According to r2SCAN+U, h-ferroferric oxide [Cmcm] has a cell volume of 276.4 Å³, a number of formula units Z of 4 and a volume per atom of 9.870 Å³.
According to HSE06, HgSTe4Zn4 [R3m] has a unit cell volume (hexagonal axes) of 850.1 Å³, a number of atoms in the cell of 30 and a volume per atom of 28.34 Å³.
According to optB88-vdW, N8Si5Sr2 [Pmn2_1] has a unit cell volume (30 atoms) of 368.7 Å³ and a volume per atom of 12.29 Å³.
At the PET-MAD-S 1.6+D3(BJ) (machine-learned potential) level, Cs2HIRb2Te [Imm2] shows a cell volume (Z = 2) of 599.1 Å³.
At the PBE+D3 level, Cs2AgInCl6 double perovskite [Fm-3m] shows a cell volume of 1162 Å³, a number of formula units Z of 4 and a volume per atom of 29.05 Å³.
At the r²SCAN level, Sc3YAl2N6 [P-3m1] shows a unit cell volume of 130.8 Å³ and a number of atoms in the cell of 12.
At the MACE-MPA-0 (machine-learned potential) level, In2PSb [P-4m2] shows a conventional cell volume (4 atoms) of 124.8 Å³.
According to r²SCAN, L12 Pt3In [Pm-3m] has a cell volume (4 atoms) of 64.68 Å³ and a volume per atom of 16.17 Å³.
According to PBE, Sn2Zn3O5 [Imm2] has a volume of the unit cell (20 atoms) of 300.7 Å³.
At the rev-vdW-DF2 level, ReS4Ta [P-6m2] shows a unit cell volume of 110.9 Å³, a number of formula units Z of 1 and a volume per atom of 18.48 Å³.
According to r²SCAN, Ag2SnTe4Zn [I-4] has a unit cell volume of 515.2 Å³ and a number of formula units Z of 2.
According to r²SCAN, N2Nb5 [R-3m] has a volume of the conventional unit cell (hexagonal axes, 21 atoms) of 303.2 Å³.
At the MACE-MPA-0 (machine-learned potential) level, GeNi3Si3W [Pm] (remark: doubtful: it relaxed to a cell whose proportions differ from the given one's by over 8%) shows a unit cell volume of 106.3 Å³ and a number of formula units Z of 1.
According to SevenNet-0 (machine-learned potential), BiCuO2 [Immm] has a volume of the unit cell of 271.0 Å³ and a number of formula units Z of 4.
At the r²SCAN level, AgGaSTe [I212121] shows a cell volume V (16 atoms) of 411.5 Å³.
At the SevenNet-l3i5 (machine-learned potential) level, HZO [P-4m2] shows a conventional cell volume (6 atoms) of 69.08 Å³.
At the MS-PBEl level, AgV5 [Cmmm] shows a cell volume (12 atoms) of 167.3 Å³.
According to r2SCAN+D3(BJ), LiAg2Ga [Fm-3m] has a unit cell volume of 243.1 Å³ and a number of atoms in the cell of 16.
At the mBEEF level, MgCu2-type Fe2Zr shows a unit cell volume (24 atoms) of 349.4 Å³ and a volume per atom of 14.56 Å³.
At the r²SCAN level, ZrNbMoPd [F-43m] shows a unit cell volume of 279.2 Å³ and a number of atoms in the cell of 16.
According to PET-MAD-S 1.6 (machine-learned potential), Cs2GeI6Pb [P4/m] has a cell volume V of 458.3 Å³ and a number of formula units Z of 1.
At the r²SCAN level, 2H-silver aluminate shows a volume of the unit cell (8 atoms) of 87.92 Å³.
At the PBE level, MnSiV2 [Fm-3m] (remark: doubtful) shows a cell volume V of 203.6 Å³, a number of formula units Z of 4 and a volume per atom of 12.72 Å³.
At the LAK level, Y6LuScO2 [Fm-3m] shows a volume of the unit cell (Z = 4) of 991.9 Å³.